the RPA on formation and cohesion (on PBEsol's orbitals) gives Al2BaS4 [Ama2] a formation energy in the random phase approximation of -1.75 eV atom⁻¹ and an E_coh (RPA) of 4.45 eV atom⁻¹.
the RPA on formation and cohesion (on PBEsol's orbitals) predicts that MnP-type NiSi [Pnma] has a formation energy in the random phase approximation of -0.41 eV atom⁻¹. In the lab, it shows a formation enthalpy of -21.41 kcal/mol (298 K).
the RPA on formation and cohesion (on PBEsol's orbitals) predicts that AlPd2Li [Fm-3m] has a formation energy in the random phase approximation of -0.82 eV atom⁻¹ and an E_coh (RPA) of 3.76 eV atom⁻¹.
the RPA on formation and cohesion (on PBEsol's orbitals) predicts that TcSi [Pm-3m] has a formation energy in the random phase approximation of -0.37 eV atom⁻¹ and an E_coh (RPA) of 5.96 eV atom⁻¹.
the RPA on formation and cohesion (on PBEsol's orbitals) predicts that η2-CuAl [C2/m] has a formation energy in the random phase approximation of -0.23 eV atom⁻¹ and an E_coh (RPA) of 3.44 eV atom⁻¹. When CuAl (C2/m) is measured, the formation enthalpy is -39.9 kJ/mol (η2).
the RPA on formation and cohesion (on PBEsol's orbitals) predicts that SnAuLa [P6_3mc] (remark: from white Sn) has a formation energy in the random phase approximation of -0.92 eV atom⁻¹.
the RPA on formation and cohesion (on PBEsol's orbitals) gives Zn4Pd3 [I4/mmm] a formation energy in the random phase approximation of -0.54 eV atom⁻¹ and an E_coh (RPA) of 2.67 eV atom⁻¹.
the RPA on formation and cohesion (on PBEsol's orbitals) predicts that InCu4Y [F-43m] (remark: from fcc In) has a formation energy in the random phase approximation of -0.35 eV atom⁻¹.
the RPA on formation and cohesion (on PBEsol's orbitals) gives AlTc2 [I4/mmm] a formation energy in the random phase approximation of -0.40 eV atom⁻¹ and an E_coh (RPA) of 6.04 eV atom⁻¹.